Simulation summary

[r2SCAN+rVV10] C3H8Cl4N2O2W (P2_1/c): average atomic basin volume of nitrogen from Bader analysis = 13.4 Å^3, average atomic basin volume of hydrogen from Bader analysis = 5.8 Å^3, average atomic basin volume of tungsten from Bader analysis = 10.3 Å^3, average atomic basin volume of carbon from Bader analysis = 7.4 Å^3, average atomic basin volume of oxygen from Bader analysis = 14.8 Å^3, average atomic basin volume of chlorine from Bader analysis = 30.3 Å^3
[r2SCAN+rVV10 shifted to the HSE06 gap] Cs3SrGe2Cl9 (P-3m1): refractive index in the long-wavelength limit = 1.92, electronic contribution to the dielectric constant = 3.68, real part of the complex refractive index at 589 nm = 2.00, birefringence in the long-wavelength limit = 0.011, optical anisotropy Δn (589 nm) = 0.017, Abbe number (νd) = 13
[r2SCAN+rVV10] P6/mmm TiB2(10-12) on I-43m Ca4Al6O13(100): smallest cross-interface atomic separation = 2.07 Å, interfacial dipole = 2.33 eV
[PET-MAD-S 1.6 (machine-learned potential)] Ca2OPo (P4/nmm): min. optical phonon freq. at Γ (imag. as negative) = 47.29 1/cm
[r2SCAN+U] Fe-langasite Ba3Fe3TaSi2O14: EFG Vzz (Ta) = -8.07 ×10²¹ V/m², EFG asymmetry parameter η at the Ta site = 0.04, size of the Ta NMR quadrupolar coupling CQ = 619 MHz, highest zero-field quadrupole resonance frequency of the Ta nuclei = 133 MHz, EFG Vzz (Si) = -2.50 ×10²¹ V/m², EFG asymmetry parameter η at the Si site = 0.01
[r2SCAN] K2NiF4-type Sr2VO4: calculated energy gap Eg in the insulating spin channel = 2.13 eV
[r2SCAN+rVV10] Rb3LaCe2Se6 (C2/m): net magnetic moment μ = 0.00 μ_B/atom
[PBEsol+DMFT] CaMn2Bi2 (I4/mmm), at 0.5 GPa: calculated VBM–CBM gap = 0.00 eV